Computed values

YScIn2N4 in C2/m was studied in r²SCAN+D3(BJ)-ATM, where its unit-cell volume (16 atoms) equals 203.5 Å³ and its volume per atom equals 12.72 Å³.
TlKGe2Te3 in P2_13, no. 198 was studied in r²SCAN+rVV10, where its unit cell volume equals 917.6 Å³, its number of atoms in the cell equals 28 and its volume per atom equals 32.77 Å³.
Within r²SCAN+rVV10, pseudocubic cadmium indium selenide is found to have a cell volume of 200.1 Å³ and a number of atoms in the cell of 7.
MnRbH3 in Pm-3m, no. 221 was studied in DFT-PBEsol, where its conventional cell volume equals 63.20 Å³ and its number of formula units Z equals 1.
Si2CS2 in I-4m2, no. 119 was studied in HSE06+D3, where its volume of the conventional unit cell equals 157.0 Å³ and its number of atoms in the cell equals 10.
Within DFT-HSE06, AlCu3Ni3Rh in R3m, no. 160 is found to have a cell volume V (hexagonal axes, Z = 3) of 282.5 Å³.
Within DFT-r2SCAN, Mo2InTlO8 in P-3m1, no. 164 is found to have a volume of the unit cell of 221.3 Å³ and a number of atoms in the cell of 12.
Nb2W2Si3Ge in Pmm2, no. 25 was studied in MS2, where its cell volume V equals 123.0 Å³, its number of formula units Z equals 1 and its volume per atom equals 15.37 Å³.
Within DFT-r2SCAN, LaPdIn2 in Cmcm is found to have a volume of the unit cell of 381.8 Å³ and a number of atoms in the cell of 16.
GeAs4Se8 in F-43m, no. 216 was studied in r²SCAN+rVV10, where its unit cell volume (52 atoms) equals 1322 Å³.
VPdAl2 in P4/mmm was studied in HISS, where its unit cell volume (Z = 1) equals 55.96 Å³.
gamma-SnCu3 in Fm-3m, no. 225 was studied in DFT-r2SCAN, where its volume of the unit cell equals 225.0 Å³, its number of atoms in the cell equals 16 and its volume per atom equals 14.06 Å³.
PbSi5Ge6 in Cm, no. 8 was studied in MACE-MPA-0 (machine-learned potential), where its unit cell volume equals 553.0 Å³ and its number of formula units Z equals 2.
Within PET-MAD-S 1.6 (machine-learned potential), Ga2Zn3Se6 in R3, no. 146 is found to have a unit-cell volume (hexagonal axes) of 790.6 Å³ and a number of formula units Z of 3.
Within DFT (LDA), TiCs2Br4Cl2 in I4/mmm, no. 139 is found to have a volume of the conventional unit cell (Z = 2) of 523.8 Å³ and a volume per atom of 29.10 Å³.
Within DFT-r2SCAN, LaBaNaI6 in P3, no. 143 is found to have a unit cell volume (Z = 1) of 350.8 Å³ and a volume per atom of 38.98 Å³.
HgZn3Te4 in P6_3mc, no. 186 was studied in MACE-MPA-0 (machine-learned potential), where its volume of the unit cell equals 503.7 Å³ and its number of formula units Z equals 2.
Within DFT-r2SCAN, PbMg2SeTe2 in Cm is found to have a conventional cell volume (Z = 4) of 822.4 Å³.
Within revTPSS, GaPdHf4 in I422, no. 97 is found to have a volume of the unit cell (Z = 2) of 228.5 Å³.
C18H24F12N8NiP2 in P-1, no. 2 was studied in r²SCAN+rVV10, where its cell volume equals 605.8 Å³ and its number of formula units Z equals 1.
Within r²SCAN+U, WNaF6 in C2/m, no. 12 is found to have a cell volume V (Z = 2) of 266.9 Å³.
Within DFT-PBE, tetragonal dimanganese antimonide is found to have a conventional cell volume of 99.12 Å³, a number of atoms in the cell of 6 and a volume per atom of 16.52 Å³.
Within DFT-r2SCAN, hafnium disulfide in P-3m1, no. 164 is found to have a unit cell volume of 70.71 Å³ and a number of atoms in the cell of 3.
Ni3Sr2Sb2O12 in P312, no. 149 was studied in DFT-r2SCAN, where its cell volume V equals 257.6 Å³ and its number of atoms in the cell equals 19.